Formula  Symmetry  Case  Method  Theoretical band gap [eV]  lab value
monoclinic Mg₃Te₂Se  #9  -  HSE06  3.20  -
Sc6CAs2  P21/c  -  r2SCAN  0.00  -
monoclinic Pa₂Am₄O₁₁  #5  -  HSE06  2.13  -
tetragonal In₂Ga₂BAs₅  #119  -  HSE06  0.56  -
orthorhombic MgCdPtO₄  #74  -  r2SCAN  1.37  -
NiFe2S4  Fd-3m  -  HSE06  0.00  -
orthorhombic GaTiAsO₆  #30  -  r²SCAN+rVV10  2.68  -
LaPtSbO6  P312  -2.4% biaxial strain in the (10-10) plane  HSE06  4.22  -
cubic cesium dodecaborate  #202  -  r2SCAN  5.92  -
orthorhombic Sr₂CdSb₂  #36  -  SCAN  0.86  -
Pt7Ni2  -  (11-20) film, about 7 Å thick ({211} on the underlying cubic axes), with Au for the outermost Pt  r2SCAN  0.00  -
rhombohedral InGeTe  #166  -  HSE06  0.00  -
monoclinic Mo₆C₅  #12  fixed Nb₆C₅ cell  HSE06  0.00  -
orthorhombic Nb₅Ir₇  #25  +2.4% biaxial strain parallel to (001)  PBEsol  0.00  -
monoclinic VFe₄Ir  #12  -  HSE06  0.00  -
orthorhombic bismuth tantalate  -  geometry: r2SCAN  G₀W₀@HSE06  5.02  BiTaO4 (phase not stated): band gap 2.7 eV
hexagonal TiAlSi  #189  -  HSE06  0.00  -
trigonal RbFeO₆I  #149  at 5 gigapascals  revPBE0  3.99  -
cubic krypton  #225  +3% biaxial (111) strain at constant perpendicular cell length  SCAN  7.99  unstrained Kr (solid): band gap 11.6 eV (direct)
rhombohedral TcH₆F₁₂  #148  -  r²SCAN+rVV10  0.43  -
C15 TaCo2  Fd-3m  -  r2SCAN  0.00  -
monoclinic Sn₂PbSiO₈  #12  fixed Sn₂GeSiO₈ cell  DD-r²SCANH  4.26  -
triclinic TlRe₆Se₈Cl₃  #2  -  r2SCAN  1.70  -
Ti2PdSb3  P-4m2  -  HSE12s  0.00  -